According to r2SCAN with HSE06 band edges, the Ge(110)/TiSi2 interface has a φ_Bn of 0.418 eV and a φ_Bp of 0.235 eV.
At the r2SCAN+rVV10 with HSE06 band edges level, hexagonal Ni3N(10-11) on a hexagonal InN(10-10) substrate (remark: this method failed a lab check: a barrier's change between two metals on one substrate) shows a φ_Bn of -0.509 eV and a φ_Bp of 1.19 eV.
According to DFT (r2SCAN), Sc dopant on the interfacial W site of the WSi2(110)/Si(001) contact (1.12×10¹⁴ per cm²) (remark: another sort of site lies lower; a lone dopant may differ; an idealized interface; this method failed its lab check) has an electron Schottky barrier height of 0.61 eV and a p-type SBH of 0.17 eV.
According to r2SCAN with HSE06 band edges, Ho on Ga2AsSb(001) (remark: this method failed a lab check: a barrier's change between two contacts on one III–V crystal; this method failed a lab check: a barrier's change between two nitrides or other such compounds on Si or Ge; 4f levels left out) has a φ_Bn of -0.11 eV and a φ_Bp of 0.53 eV.
According to r2SCAN+rVV10 with HSE06 band edges, Fm-3m Th(100) on P63/mmc BN(0001) (remark: this method failed a lab check: a barrier's change between two metals on one substrate) has a φ_Bn of 1.26 eV and a φ_Bp of 4.26 eV.
At the r2SCAN+rVV10 with HSE06 band edges level, delafossite PtCoO2(01-12) on a cuprite Cu2O(110) substrate (remark: this method failed a lab check: a barrier's change between two metals on one substrate) shows a φ_Bn of 1.11 eV and a φ_Bp of 0.845 eV.
At the r2SCAN+rVV10 with HSE06 band edges level, cubic RuAl(111) on a trigonal ZrS2(0001) substrate (remark: this method failed a lab check: a barrier's change between two metals on one substrate) shows a φ_Bn of 0.25 eV and a φ_Bp of 1.43 eV.
According to r2SCAN+rVV10 with HSE06 band edges, bcc Ta(110) on an orthorhombic La2TiO5(100) substrate (remark: this method failed a lab check: a barrier's change between two metals on one substrate) has a φ_Bn of 1.09 eV and a φ_Bp of 4.00 eV.
According to r2SCAN+rVV10 with HSE06 band edges, CoAl(110) on LiYF4(112) has a φ_Bn of 3.79 eV.
At the r2SCAN+rVV10 with HSE06 band edges level, Au(001) on ThO2(111) shows a φ_Bn of 3.09 eV.
At the r2SCAN+rVV10 with HSE06 band edges level, Ti(0001) on ZrSiO4(100) (zircon structure) shows a φ_Bn of 1.76 eV.
According to r2SCAN with HSE06 band edges, Er on Ga2AsSb(110) (remark: this method failed a lab check: a barrier's change between two contacts on one III–V crystal; this method failed a lab check: a barrier's change between two nitrides or other such compounds on Si or Ge; 4f levels left out) has a φ_Bn of 0.05 eV and a φ_Bp of 0.37 eV.
According to r2SCAN with HSE06 band edges, the 4H-SiC(000-1)/TaAl3 interface (remark: this method failed its lab check) has a φ_Bn of 2.14 eV and a φ_Bp of 0.99 eV.
At the r2SCAN with HSE06 band edges level, TiRu on AlN(0001) (remark: this method failed its lab check) shows a φ_Bn of 2.79 eV and a φ_Bp of 2.81 eV.
At the r2SCAN+rVV10 with HSE06 band edges level, bcc Nb(110) on a rhombohedral Ba3As2O8(01-12) substrate (remark: this method failed a lab check: a barrier's change between two metals on one substrate) shows a φ_Bn of 1.57 eV and a φ_Bp of 4.70 eV.
At the r2SCAN with HSE06 band edges level, ScSe on H-terminated diamond(111) (remark: this method failed its lab check) shows a φ_Bn of 4.80 eV and a φ_Bp of 0.50 eV.
At the r2SCAN+rVV10 with HSE06 band edges level, rhombohedral Zr3O(0001) on an orthorhombic InGaN2(010) [wurtzite (10-10)] substrate (remark: this method failed a lab check: a barrier's change between two metals on one substrate) shows a φ_Bn of 0.0967 eV and a φ_Bp of 1.50 eV.
According to r2SCAN with HSE06 band edges, the ZnTe(001)/TiN interface (remark: this method failed a lab check: a barrier's change between two contacts on one III–V crystal; this method failed a lab check: a barrier's change between two nitrides or other such compounds on Si or Ge) has a φ_Bn of 1.40 eV and a φ_Bp of 0.559 eV.
At the r2SCAN with hybrid band edges level, 1L MoTe2 covered by a-Zr0.8Hf0.2O2 (remark: a learned potential made the glass; this method failed its lab check) shows a conduction band offset ΔE_c (positive if lower in MoTe2) of 1.319 eV and a valence band offset ΔE_v (positive if lower in Zr0.8Hf0.2O2) of 2.832 eV.
According to r2SCAN+rVV10 with HSE06 band edges, tetragonal Sr2Nb5O9(001) on a cubic Th3P4(100) substrate (remark: this method failed a lab check: a barrier's change between two metals on one substrate) has a φ_Bn of 0.156 eV and a φ_Bp of 0.391 eV.
At the r2SCAN+rVV10 with HSE06 band edges level, Fm-3m Pd(111) on P-1 In4Sn3O12(001) (remark: this method failed a lab check: a barrier's change between two metals on one substrate) shows a φ_Bn of 0.302 eV and a φ_Bp of 2.48 eV.
At the r2SCAN+rVV10 with HSE06 band edges level, α-V3S(101) on a monoclinic ScNbO4(010) substrate (remark: this method failed a lab check: a barrier's change between two metals on one substrate) shows a φ_Bn of 0.72 eV and a φ_Bp of 4.42 eV.
At the r2SCAN+rVV10 with HSE06 band edges level, tetragonal CoPt(100) on a tetragonal ZrO2(100) substrate (remark: this method failed a lab check: a barrier's change between two metals on one substrate) shows a φ_Bn of 1.86 eV and a φ_Bp of 3.83 eV.
According to r2SCAN+rVV10 with HSE06 band edges, trigonal Ta2C(01-11) on a cubic SrTiO3(110) substrate (remark: this method failed a lab check: a barrier's change between two metals on one substrate) has a φ_Bn of 0.03 eV and a φ_Bp of 3.30 eV.
According to r2SCAN+rVV10 with HSE06 band edges, hexagonal Nb3Se4(10-10) on a trigonal CdAs2O6(10-10) substrate (remark: this method failed a lab check: a barrier's change between two metals on one substrate) has a φ_Bn of 0.186 eV and a φ_Bp of 4.03 eV.
According to r2SCAN with HSE06 band edges, the Ge(110)/ScNiGa2 interface (remark: this method failed its lab check) has a φ_Bn of 0.38 eV and a φ_Bp of 0.27 eV.
At the r2SCAN+rVV10 with HSE06 band edges level, tetragonal Hf3Si2(100) on an orthorhombic Sc2Se3(001) substrate (remark: this method failed a lab check: a barrier's change between two metals on one substrate) shows a φ_Bn of 0.19 eV and a φ_Bp of 1.06 eV.
At the r2SCAN+rVV10 with HSE06 band edges level, Fe(110) on MgTiO3(10−14) shows a φ_Bn of 1.06 eV.
At the r2SCAN+rVV10 with HSE06 band edges level, Ru(0001) on PbF2(110) shows a φ_Bn of 2.35 eV.
According to r2SCAN with HSE06 band edges, the InAlP2(110)/Y3Si5 interface (remark: this method failed a lab check: a barrier's change between two contacts on one III–V crystal; this method failed a lab check: a barrier's change between two nitrides or other such compounds on Si or Ge) has a φ_Bn of 0.86 eV and a φ_Bp of 1.37 eV.
At the r2SCAN with HSE06 band edges level, the Ge(100)/Pt3Sn interface (remark: this method failed its lab check) shows a φ_Bn of 0.73 eV and a φ_Bp of -0.07 eV.
According to r2SCAN with HSE06 band edges, the AlGaAs2(110)/MoSi2 interface (remark: this method failed a lab check: a barrier's change between two contacts on one III–V crystal; this method failed a lab check: a barrier's change between two nitrides or other such compounds on Si or Ge) has a φ_Bn of 0.872 eV and a φ_Bp of 0.867 eV.